r2SCAN+U predicts that Zn2FeAl3O8 (R-3m) has a S_vib at 50 K of 6 J/(mol K), a S_vib at 100 K of 32 J/(mol K), a S_vib at 200 K of 115 J/(mol K), a S_vib at 298 K of 199 J/(mol K), a S_vib at 600 K of 399 J/(mol K) and a S_vib at 1000 K of 567 J/(mol K).
r2SCAN gives Sc2Pd2Zn (Immm) a distance to the convex hull of 49 meV per atom, a cohesive energy (E_coh) of 4.30 eV/atom, an electronic DOS g(E_F) of 0.63 per eV per atom, an unrenormalized Sommerfeld coefficient γ_0 of 7.40 mJ/(mol K²) and a D_calc of 6.80 g/cm³.
r2SCAN+rVV10 gives amorphous Hf-La-Ta-O (cation ratio Hf:La:Ta = 90:5:5) (remark: a learned potential made the glass) a vibrational entropy (300 K) of 2.49 k_B per atom and a zero-point energy of 67.0 meV per atom.
r2SCAN predicts that NbCo2Cu (P4/mmm) has a distance to the convex hull of 112 meV per atom, a cohesive energy (E_coh) of 4.90 eV/atom, an electronic DOS g(E_F) of 0.15 per eV per atom, an unrenormalized Sommerfeld coefficient γ_0 of 1.36 mJ/(mol K²) and a D_calc of 9.30 g/cm³.